DFT results

Ta6NbRu (I4/mmm, tetragonal) | r2SCAN | occupation n_5d per Ta atom: 4.0 | occupied Ta 5d band centre relative to E_F: -1.93 eV | occupation n_4d per Nb atom: 4.5 | occupied Nb 4d band centre relative to E_F: -1.81 eV | occupation n_4d per Ru atom: 7.2 | occupied Ru 4d band centre relative to E_F: -2.75 eV
C5H5AgO4 (P21) | r²SCAN+rVV10 | occupation n_2p per O atom: 4.6 | occupied O 2p band centre relative to the VBM: -4.48 eV
CsBa2BiO5 (Immm, orthorhombic) | r2SCAN | occupation n_5p per Cs atom: 5.9 | occupied Cs 5p band centre relative to the VBM: -7.07 eV | occupation n_5p per Ba atom: 5.9 | occupied Ba 5p band centre relative to the VBM: -10.58 eV | occupation n_6s per Bi atom: 1.0 | occupied Bi 6s band centre relative to the VBM: -8.16 eV
Sr3La (P63/mmc, hexagonal) | r2SCAN | occupation n_5d per La atom: 2.7 | occupied La 5d band centre relative to E_F: -0.61 eV | occupation n_4f per La atom: 0.1 | occupied La 4f band centre relative to E_F: -0.59 eV
CaCu4S3 (Cmcm) | r2SCAN | occupation n_3d per Cu atom: 9.8 | occupied Cu 3d band centre relative to the VBM: -2.67 eV | occupation n_3p per S atom: 5.1 | occupied S 3p band centre relative to the VBM: -4.15 eV
Hf5NbSi4 (P4/m, tetragonal) | r2SCAN | occupation n_5d per Hf atom: 3.2 | occupied Hf 5d band centre relative to E_F: -2.15 eV | occupation n_4d per Nb atom: 4.3 | occupied Nb 4d band centre relative to E_F: -1.68 eV | occupation n_3p per Si atom: 2.9 | occupied Si 3p band centre relative to E_F: -3.36 eV
Sr2Zn3Ga (Fmmm, orthorhombic) | r2SCAN | occupation n_3d per Zn atom: 10 | occupied Zn 3d band centre relative to E_F: -7.33 eV | occupation n_4s per Ga atom: 1.7 | occupied Ga 4s band centre relative to E_F: -5.95 eV | occupation n_4p per Ga atom: 3.5 | occupied Ga 4p band centre relative to E_F: -1.57 eV
RaNp2F11 (Ibam, orthorhombic) | r²SCAN+U | occupation n_6d per Np atom: 1.2 | occupied Np 6d band centre relative to E_F: -4.74 eV | occupation n_5f per Np atom: 3.4 | occupied Np 5f band centre relative to E_F: -1.97 eV | occupation n_2p per F atom: 5.5 | occupied F 2p band centre relative to E_F: -3.80 eV
Pb7Cl2F12 (P-6, hexagonal) | r2SCAN | occupation n_6s per Pb atom: 1.9 | occupied Pb 6s band centre relative to the VBM: -4.72 eV | occupation n_6p per Pb atom: 0.7 | occupied Pb 6p band centre relative to the VBM: -3.35 eV | occupation n_3p per Cl atom: 5.5 | occupied Cl 3p band centre relative to the VBM: -1.20 eV
Ca4AuInPb2 (R-3m, rhombohedral) | r2SCAN | occupation n_6s per Pb atom: 1.8 | occupied Pb 6s band centre relative to E_F: -8.84 eV | occupation n_6p per Pb atom: 3.8 | occupied Pb 6p band centre relative to E_F: -1.87 eV
Ag7SbSe6 (R3) | r2SCAN | occupation n_4d per Ag atom: 9.8 | occupied Ag 4d band centre relative to E_F: -3.83 eV | occupation n_5s per Sb atom: 1.6 | occupied Sb 5s band centre relative to E_F: -9.68 eV | occupation n_5p per Sb atom: 2.5 | occupation n_4p per Se atom: 4.7
Cs4H2IBr (P2/m, monoclinic) | r²SCAN+rVV10 | occupation n_4p per Br atom: 5.8 | occupied Br 4p band centre relative to the VBM: -1.98 eV